With DFT (r2SCAN), we obtain for Y₆AlS₅ (C2/m, No. 12) an interband ε2 (0.5 eV) of 29, an interband ε2 (0.75 eV) of 12, an interband ε2 (1 eV) of 8.6, an interband ε2 (1.25 eV) of 11, an interband ε2 (1.5 eV) of 11 and an interband ε2 (2 eV) of 8.3.
With DFT (r2SCAN), we obtain for Zr₅Co₂Rh (I4/mcm, No. 140) an interband ε2 (3 eV) of 17 and an interband ε2 (5 eV) of 9.0.
Calculations on LaMgRhGe₂ (I4̄m2, No. 119) with DFT (r2SCAN) yield an interband ε2 (3 eV) of 11 and an interband ε2 (5 eV) of 11.
Calculations on Ca3Hf2ZrP6 (C2/m) with DFT (r2SCAN) yield an interband ε2 (0.5 eV) of 1.0, an interband ε2 (0.75 eV) of 0.23, an interband ε2 (1 eV) of 3.5, an interband ε2 (1.25 eV) of 17, an interband ε2 (1.5 eV) of 19 and an interband ε2 (2 eV) of 15.
Calculations on YNi3Ga2 (P6/mmm) with DFT (r2SCAN) yield an interband ε2 (0.5 eV) of 52, an interband ε2 (0.75 eV) of 47, an interband ε2 (1 eV) of 27, an interband ε2 (1.25 eV) of 21, an interband ε2 (1.5 eV) of 17 and an interband ε2 (2 eV) of 8.7.
With DFT (r2SCAN), we obtain for Sr4Zn3 (R-3m) an interband ε2 (0.5 eV) of 105, an interband ε2 (0.75 eV) of 60, an interband ε2 (1 eV) of 30, an interband ε2 (1.25 eV) of 18, an interband ε2 (1.5 eV) of 10 and an interband ε2 (2 eV) of 7.2.
Calculations on KNa11 (P6/mmm) with DFT (r2SCAN) yield an interband ε2 (3 eV) of 0.11 and an interband ε2 (5 eV) of 0.05.
With DFT (r2SCAN), we obtain for Pd₅Au₂Ga (I4/mmm, No. 139) an interband ε2 (3 eV) of 11 and an interband ε2 (5 eV) of 5.2.
With DFT (r2SCAN), we obtain for ZrTa₄Ru₅ (P4/mmm, No. 123) an interband ε2 (0.5 eV) of 86, an interband ε2 (0.75 eV) of 44, an interband ε2 (1 eV) of 27, an interband ε2 (1.25 eV) of 22, an interband ε2 (1.5 eV) of 19 and an interband ε2 (2 eV) of 22.
With DFT (r2SCAN), we obtain for BaSrAu₃ (Cmcm, No. 63) an interband ε2 (3 eV) of 6.4 and an interband ε2 (5 eV) of 5.0.
With DFT (r2SCAN), we obtain for LaCuGa₃ (I4mm, No. 107) an interband ε2 (3 eV) of 17 and an interband ε2 (5 eV) of 7.7.
Calculations on PdSb₄ (P2₁/c, No. 14) with r2SCAN+rVV10 yield an interband ε2 (3 eV) of 20 and an interband ε2 (5 eV) of 6.8.
With DFT (r2SCAN), we obtain for Ca₃PdPt₈ (R3̄m, No. 166) an interband ε2 (3 eV) of 10 and an interband ε2 (5 eV) of 5.5.
With DFT (r2SCAN), we obtain for RbCuCoSe₃ (P2₁/m, No. 11) an interband ε2 (3 eV) of 4.2 and an interband ε2 (5 eV) of 4.8.
With DFT (r2SCAN), we obtain for BaPdSn₆ (P4/mmm, No. 123) an interband ε2 (3 eV) of 16 and an interband ε2 (5 eV) of 5.5.
Calculations on Pd₅Te₆ (C2/m, No. 12) with DFT (r2SCAN) yield an interband ε2 (0.5 eV) of 140, an interband ε2 (0.75 eV) of 76, an interband ε2 (1 eV) of 49, an interband ε2 (1.25 eV) of 31, an interband ε2 (1.5 eV) of 20 and an interband ε2 (2 eV) of 8.9.
With DFT (r2SCAN), we obtain for Pd₃CuAl (Cmcm, No. 63) an interband ε2 (0.5 eV) of 61, an interband ε2 (0.75 eV) of 45, an interband ε2 (1 eV) of 32, an interband ε2 (1.25 eV) of 25, an interband ε2 (1.5 eV) of 18 and an interband ε2 (2 eV) of 14.
Calculations on Ba₂PdIn₇ (P4̄m2, No. 115) with DFT (r2SCAN) yield an interband ε2 (0.5 eV) of 59, an interband ε2 (0.75 eV) of 42, an interband ε2 (1 eV) of 23, an interband ε2 (1.25 eV) of 18, an interband ε2 (1.5 eV) of 29 and an interband ε2 (2 eV) of 21.
With DFT (r2SCAN), we obtain for CuZnSb₂ (Amm2, No. 38) an interband ε2 (3 eV) of 9.2 and an interband ε2 (5 eV) of 7.7.
Calculations on Rh₅BeGa₄ (P4/mmm, No. 123) with DFT (r2SCAN) yield an interband ε2 (3 eV) of 14 and an interband ε2 (5 eV) of 4.6.
Calculations on Sc₃TaRh₄ (P4/mmm, No. 123) with DFT (r2SCAN) yield an interband ε2 (0.5 eV) of 89, an interband ε2 (0.75 eV) of 58, an interband ε2 (1 eV) of 29, an interband ε2 (1.25 eV) of 24, an interband ε2 (1.5 eV) of 18 and an interband ε2 (2 eV) of 11.
Calculations on MgV₂Rh₉ (P4/mmm, No. 123) with DFT (r2SCAN) yield an interband ε2 (3 eV) of 19 and an interband ε2 (5 eV) of 5.7.
Calculations on TiPd4Sn (C2/m) with DFT (r2SCAN) yield an interband ε2 (0.5 eV) of 68, an interband ε2 (0.75 eV) of 37, an interband ε2 (1 eV) of 40, an interband ε2 (1.25 eV) of 28, an interband ε2 (1.5 eV) of 26 and an interband ε2 (2 eV) of 23.
With DFT (r2SCAN), we obtain for Ti5Sb3P (P63/mcm) an interband ε2 (3 eV) of 13 and an interband ε2 (5 eV) of 11.
Calculations on Pt₄CuZnAl₂ (R3̄m, No. 166) with DFT (r2SCAN) yield an interband ε2 (0.5 eV) of 41, an interband ε2 (0.75 eV) of 19, an interband ε2 (1 eV) of 9.0, an interband ε2 (1.25 eV) of 7.6, an interband ε2 (1.5 eV) of 8.5 and an interband ε2 (2 eV) of 9.3.
Calculations on HfAuZn₁₁ (C2/m, No. 12) with DFT (r2SCAN) yield an interband ε2 (3 eV) of 25 and an interband ε2 (5 eV) of 5.3.
Calculations on Ba₆As₃O₂ (I4/mmm, No. 139) with r2SCAN+rVV10 yield an interband ε2 (0.5 eV) of 12, an interband ε2 (0.75 eV) of 4.8, an interband ε2 (1 eV) of 2.8, an interband ε2 (1.25 eV) of 1.1, an interband ε2 (1.5 eV) of 0.03 and an interband ε2 (2 eV) of 1.1.
Calculations on YAuSnTe₃ (Cmcm, No. 63) with r2SCAN+rVV10 yield an interband ε2 (0.5 eV) of 0.00, an interband ε2 (0.75 eV) of 0.01, an interband ε2 (1 eV) of 1.3, an interband ε2 (1.25 eV) of 5.4, an interband ε2 (1.5 eV) of 11 and an interband ε2 (2 eV) of 20.
Calculations on VNi3Al2 (P4/mmm) with DFT (r2SCAN) yield an interband ε2 (3 eV) of 14 and an interband ε2 (5 eV) of 10.
With DFT (r2SCAN), we obtain for Mg₂Pd₂Ga₃ (C2/m, No. 12) an interband ε2 (0.5 eV) of 57, an interband ε2 (0.75 eV) of 38, an interband ε2 (1 eV) of 35, an interband ε2 (1.25 eV) of 30, an interband ε2 (1.5 eV) of 26 and an interband ε2 (2 eV) of 20.
With r2SCAN+rVV10, we obtain for La₄Bi₂N₂S (C2/m, No. 12) an interband ε2 (3 eV) of 10 and an interband ε2 (5 eV) of 7.9.
Calculations on BaPd₂Sb (Pmmn, No. 59) with r2SCAN+rVV10 yield an interband ε2 (0.5 eV) of 16, an interband ε2 (0.75 eV) of 9.7, an interband ε2 (1 eV) of 9.1, an interband ε2 (1.25 eV) of 11, an interband ε2 (1.5 eV) of 8.3 and an interband ε2 (2 eV) of 12.